Calculated properties

In2AlGaNAs3 (Cm)
functional: SevenNet-0+D3(BJ) (machine-learned potential)
unit cell volume (Z = 2): 347.4 Å³

La4PI5 (C2/m)
functional: r2SCAN+rVV10
unit cell volume (20 atoms): 739.6 Å³
volume per atom: 36.98 Å³

C12H4F4Br2O2 (P-1)
functional: rVV10
unit cell volume (Z = 1): 305.4 Å³
volume per atom: 12.73 Å³

La5Cd2Sn (I4/mcm)
functional: PET-OMat-S (machine-learned potential)
unit cell volume: 1037 Å³
number of atoms in the cell: 32

SrCa3S4 (R-3m)
functional: r2SCAN
unit cell volume (hexagonal axes): 580.4 Å³
number of formula units Z: 3
volume per atom: 24.18 Å³

Sc4IrAu3 (P4/mmm)
functional: r2SCAN
unit cell volume: 149.2 Å³
number of atoms in the cell: 8
volume per atom: 18.65 Å³

SrAgF6 (P-1)
functional: r2SCAN
unit cell volume (Z = 1): 104.2 Å³
volume per atom: 13.03 Å³

CsKTeSe (P3m1)
functional: vdW-DF-cx
unit cell volume: 171.4 Å³
number of formula units Z: 1